Simulation summary

Ca2Ga5Ir3 (Ibam, #72) by r2SCAN meta-GGA -> shear modulus 47.5 GPa, Young's modulus 126 GPa, Poisson ratio 0.32, density 9.26 g/cm³, hydrostatic bulk modulus 117 GPa, universal anisotropy index 0.15
CdClCs2I3 (Immm, #71) by r2SCAN+rVV10 -> energy above hull 30 meV/atom, cohesive energy 2.72 eV/atom, density 4.45 g/cm³, formation energy with spin-orbit coupling -1.484 eV/atom